DFT results

crystal, space group, theory, result
BaZn2, Imma, MACE-MPA-0 (machine-learned potential), unit-cell volume (Z = 4) 320.6 Å³
Pt2NCl, P-4m2, DFT (LDA), cell volume V (Z = 1) 58.62 Å³
WMo15, Pm-3m, vdW-DF3-opt2, volume of the conventional unit cell 249.1 Å³; number of formula units Z 1
NbAu8, I4/mmm, DFT-r2SCAN, cell volume (Z = 2) 320.0 Å³; volume per atom 17.78 Å³
ZrRhB, P63/mmc, DFT-r2SCAN, unit cell volume 87.24 Å³; number of atoms in the cell 6
ordered Na1.25Li0.75O, P-43m, MACE-MPA-0 (machine-learned potential), unit cell volume (12 atoms) 151.3 Å³
Ba6Bi3S2, I4/mmm, DFT-HSE06, unit cell volume 974.4 Å³; number of formula units Z 2
Zr2Fe3Os, P63/mmc, r2SCAN+rVV10, cell volume V (Z = 2) 182.6 Å³